Simulation summary

La₂MnZnAs₂O₂ (No. 115), temperature: 300 K by r2SCAN => lattice thermal conductivity within one 100 nm grain (a) 6.4 W/(m K), lattice thermal conductivity within one 100 nm grain (b) 6.4 W/(m K), lattice thermal conductivity within one 100 nm grain (c) 1.9 W/(m K)
wollastonite-type CaGeO₃, temperature: 300 K by r2SCAN => lattice thermal conductivity within one 100 nm grain (a) 2.1 W/(m K), lattice thermal conductivity within one 100 nm grain (b) 2.1 W/(m K), lattice thermal conductivity within one 100 nm grain (c) 1.8 W/(m K)
SrSnS₃ (No. 62), temperature: 300 K by r2SCAN => lattice thermal conductivity within one 100 nm grain (a) 1.2 W/(m K), lattice thermal conductivity within one 100 nm grain (b) 2.8 W/(m K), lattice thermal conductivity within one 100 nm grain (c) 1.2 W/(m K)
MnSc2HfS6 (R3), at 600 K by r2SCAN => lattice thermal conductivity within one 100 nm grain (a) 1.1 W/(m K), lattice thermal conductivity within one 100 nm grain (b) 1.1 W/(m K), lattice thermal conductivity within one 100 nm grain (c) 1.3 W/(m K)